Q: What does r2SCAN+rVV10 shifted to the HSE06 gap give for Rb2Nd2US6 in C2/m, monoclinic (remark: 4f levels left out)?
A: The calculated absorption onset energy minus bandgap is 0.72 eV, the E_onset (direct absorption, α = 10/μm) is 4.45 eV, the coefficient of direct absorption for 589 nm light is 0.00 per μm and the photovoltaic efficiency limit of a 0.5 μm film from direct optical transitions is 3.6 %.

Q: What does r2SCAN+rVV10 give for Pm-3m YPt3(100) on Fm-3m MgO(100) (remark: this method failed a lab check: work of separation)?
A: The work of separation W_sep is 1.40 J/m^2.

Q: What does r2SCAN+rVV10 with HSE06 band edges give for Na2S(111) on BaAgP(0001)?
A: The valence band offset ΔEv (positive if lower in BaAgP) is -2.99 eV and the conduction band offset ΔEc (positive if lower in BaAgP) is -0.14 eV.

Task: estimate the WC result for In2Al3NSb4 in R3m, rhombohedral.
Answer: DOS within ~0.2 eV of EF 0.159 states/eV per atom

Q: What does r2SCAN give for TiAlO3 in Pnma (-1.5% uniaxial strain along [010]) (remark: doubtful: the gap is so narrow that the bands may be crossed or inverted)?
A: The calculated E_gap is 0.11 eV.

Task: estimate the r2SCAN+U result for NiFe2SiO6 in P-3.
Answer: magnetic moment 0.00 μB per atom

Q: What does MS-PBEl give for CsC2 in I4/mmm, tetragonal?
A: The calculated E_gap is 0.00 eV.

Q: What does r2SCAN give for PrPd3S4 in Pm-3n, cubic?
A: The shear modulus is 36 GPa and the Young's modulus is 96 GPa.